First-principles data

[r2SCAN] cubic UNi4Cu [F-43m]: volume of the unit cell (24 atoms) = 311.0 Å³, volume per atom = 12.96 Å³
[BLYP] orthorhombic Y2BiSbO8 [Cmmm]: volume of the unit cell = 363.4 Å³, number of formula units Z = 2
[PET-MAD-S 1.6 (machine-learned potential)] tetragonal Ca3F2Br4 [I4/mmm]: volume of the unit cell (18 atoms) = 606.8 Å³, volume per atom = 33.71 Å³
[MACE-MPA-0 (machine-learned potential)] trigonal Pd2In3 [P-3m1]: volume of the unit cell (5 atoms) = 103.2 Å³
[PET-OMAD-S (machine-learned potential)] tetragonal Mg3IrAu2 [P4/mmm]: volume of the unit cell = 97.77 Å³, number of formula units Z = 1
[HSE06] Ba2AuP [R-3m]: volume of the unit cell (hexagonal axes) = 450.3 Å³, number of formula units Z = 3
[MACE-MPA-0 (machine-learned potential)] orthorhombic Fe2NiPt4In [Fmmm]: volume of the unit cell (64 atoms) = 955.3 Å³
[LDA] rhombohedral Nb2Ni3Ag [R-3m] (remark: doubtful): volume of the unit cell (hexagonal axes, Z = 3) = 239.3 Å³
[LDA] orthorhombic TiNbGa2 [Pmmm]: volume of the unit cell (4 atoms) = 60.59 Å³
[r2SCAN+rVV10] NdAsSe [P21/m]: volume of the unit cell (Z = 2) = 144.7 Å³, volume per atom = 24.12 Å³
[PBE] wurtzite AlSb [P63mc]: volume of the unit cell (4 atoms) = 121.0 Å³, volume per atom = 30.24 Å³
[SevenNet-l3i5 (machine-learned potential)] monoclinic TaWMoP3 [Pm]: volume of the unit cell (6 atoms) = 90.78 Å³
[PBEsol] monoclinic Hf6Al2CN [C2/m]: volume of the unit cell (20 atoms) = 333.1 Å³
[PBEsol] monoclinic WMo3P6As2 [Cm]: volume of the unit cell (24 atoms) = 358.3 Å³
[r2SCAN] Li2Pd3O4 [Immm]: volume of the unit cell (Z = 2) = 199.6 Å³
[r2SCAN] rhombohedral Y2CrIr3 [R-3m]: volume of the unit cell (hexagonal axes, Z = 3) = 318.6 Å³
[PET-OMat-S (machine-learned potential)] monoclinic Pt3NiSi4 [Pm]: volume of the unit cell (8 atoms) = 116.3 Å³, volume per atom = 14.54 Å³
[PBEsol] triclinic ZnTlAlSeS2Te [P1]: volume of the unit cell (7 atoms) = 177.5 Å³
[PBEsol] L12 Pt3Sn [Pm-3m]: volume of the unit cell = 64.29 Å³, number of formula units Z = 1, volume per atom = 16.07 Å³
[PBEsol] orthorhombic Nb2HfC3 [Immm]: volume of the unit cell = 136.5 Å³, number of atoms in the cell = 12
[PBEsol] monoclinic In3Al3As4Sb2 [Cm]: volume of the unit cell = 658.1 Å³, number of formula units Z = 2
[LDA] trigonal CSi2 [P3m1]: volume of the unit cell (Z = 4) = 144.1 Å³
[PBEsol] cubic TaGe [P213]: volume of the unit cell = 131.4 Å³, number of formula units Z = 4
[B3LYP] orthorhombic SiS [Cmcm]: volume of the unit cell = 305.6 Å³, number of formula units Z = 4